DFT results

[r²SCAN+U] VK2Cl4F2 (C2/m): electron effective mass in a direction tilted 18 degrees from the c axis = 12 m0, effective electron mass at 18° to the a* axis = 21 m0, effective electron mass in the b direction = 46 m0
[r²SCAN+U+rVV10 shifted to the HSE06 gap] C7H10CoN2O11 (P-1): principal refractive index at 589 nm (19° from a) = 1.57, refractive index at 589 nm in a direction 36° from the b axis = 2.00, n (λ = 589 nm, E at 34° to c) = 2.45
[r²SCAN + spin-orbit coupling] mercury tin sulfide HgSnS (Cmcm), p-type carriers (remark: The undoped crystal's own electrons and holes change the coefficient by 10 μV/K or more up to 10²⁰ per cm³ at 300 K, up to 10²⁰ at 600 K and up to 10²⁰ at 900 K, and the second set's often at heavier doping and lower temperature too. Those values, of which some even have their sign reversed, hang on the overlap, and on giving electrons and holes the same relaxation time. r2SCAN can close a real gap. HSE06 gives these bands no gap): thermopower S with 1e+18 carriers/cm³ at room temperature = -15 μV/K, thermopower S with 1e+19 carriers/cm³ at room temperature = -14 μV/K, thermopower S with 1e+20 carriers/cm³ at room temperature = -4 μV/K, thermopower S with 1e+21 carriers/cm³ at room temperature = 16 μV/K
[r2SCAN] intermetallic La3MgIn2 (P-3m1): superconducting gap parameter Δ = 0.047 meV, λL = 110 nm, coherence length ξ = 810 nm, electronic heat capacity coefficient renormalised by electron-phonon coupling = 16 mJ/(K² mol of formula units), Fermi-level density of states g(EF) summed over spin = 0.76 per eV per atom, Drude plasma energy = 2.1 eV
[r²SCAN + spin-orbit coupling] cesium silver chloride CsAg2Cl3 (Immm): SOC-corrected r2SCAN band gap = 2.08 eV
[r²SCAN+rVV10] CsInAl2I8 (R-3): energy above the hull (EAH) = 12 meV/atom, cohesive energy of the solid = 2.81 eV/atom, density ρ = 4.20 g cm⁻³, formation energy E_f calculated with spin–orbit coupling (SOC) = -0.910 eV/atom
[r2SCAN] Sr4ScV3O12 (Im-3m) (remark: the magnetic order is undecided): magnetization M = 0.0 μB/atom
[r2SCAN] intermetallic Mg3Rh2Cd3 (P-62m): bare conduction-electron plasma energy Ep = 5.63 eV, minimum unscreened plasma energy over polarizations = 4.37 eV, lowest plasmon frequency = 9.24 eV, quasi-static Q_LSPR (−ε1/ε2) at 633 nm = 0.59, solar absorptivity of the opaque material = 32 %, daylight transmittance of a 10 nm film = 29 %